Calculated properties

* rhombohedral SnGeC₁₂ in R3m, No. 160: DFT (PBEsol) conventional cell volume (hexagonal axes) 323.5 Å³, number of formula units Z 3
* triclinic BiAs₂S₄ in P1, No. 1: r2SCAN+rVV10 volume of the conventional unit cell (Z = 2) 345.1 Å³, volume per atom 24.65 Å³
* tetragonal TaSbSe₅ in I4mm, No. 107: DFT (PBEsol) cell volume V (14 atoms) 625.2 Å³
* monoclinic cesium aluminum vanadium telluride (Cs₂AlVTe₄) in C2, No. 5: DFT (PBEsol) unit-cell volume 623.7 Å³, number of atoms in the cell 16, volume per atom 38.98 Å³
* cubic potassium sodium hydride (K₃NaH₄) in Pm3̄m, No. 221: CHGNet 0.3.0 (machine-learned potential) volume of the conventional unit cell 171.3 Å³, number of formula units Z 1, volume per atom 21.42 Å³
* orthorhombic hafnium manganese silicide (HfMnSi₂) in Immm, No. 71: DFT (PBE) unit-cell volume 685.9 Å³, number of atoms in the cell 48, volume per atom 14.29 Å³
* trigonal lead manganese oxide (PbMn₂O₆) in P3̄1m, No. 162: CHGNet 0.3.0 (machine-learned potential) (remark: not the ground state) cell volume 102.7 Å³, number of formula units Z 1, volume per atom 11.41 Å³
* Ba2AgCu2 in R-3m: r2SCAN meta-GGA unit cell volume (hexagonal axes, 15 atoms) 500.5 Å³, volume per atom 33.37 Å³
* Y3AuI3 in P21/m: DFT (PBE) unit cell volume (14 atoms) 477.4 Å³
* hexagonal BaSn₅ intermetallic in P6/mmm, No. 191: r2SCAN0 conventional cell volume (6 atoms) 177.7 Å³, volume per atom 29.62 Å³
* monoclinic potassium plutonium bromide (KPuBr₄) in C2/m, No. 12: r2SCAN+rVV10 conventional cell volume (Z = 2) 430.6 Å³
* hexagonal IrCu₃ intermetallic in P6̄m2, No. 187: mBEEF cell volume (4 atoms) 48.82 Å³
* KAg3Te2 in C2/m: DFT (PBEsol) unit cell volume 637.7 Å³, number of formula units Z 4
* tetragonal Sn₂SSe in P4/mmm, No. 123: DFT (PBEsol) unit-cell volume 100.2 Å³, number of atoms in the cell 4
* HgPbS in P3m1: HSE12s (remark: doubtful: it relaxed to a cell whose proportions differ from the given one's by over 8%) unit cell volume (Z = 1) 90.29 Å³
* orthorhombic La₂Co₃Ir₃Rh₄ intermetallic in Imm2, No. 44: MACE-MPA-0 (machine-learned potential) volume of the unit cell 407.4 Å³, number of formula units Z 2